ScZrTiReOs2 (No. 99) by DFT-r2SCAN (remark: the magnetic order is undecided) => maximum on-site magnetic moment 0.23 μ_B, μ_0M_s 0.04 T, magnitude of the spin polarisation of the Fermi-level density of states 10 %, E(lowest non-FM order) − E(FM) -2 meV per magnetic atom